First-principles data

r2SCAN run on NiZnP [F-43m] finished: bulk modulus = 144 GPa
r2SCAN run on pyrochlore Tl2Ir2O7 finished: bulk modulus = 188 GPa
r2SCAN run on Ti3NiAl2O [Fd-3m] finished: bulk modulus = 170 GPa
EAM (force field) run on D0a TaNi3 finished: bulk modulus = 204 GPa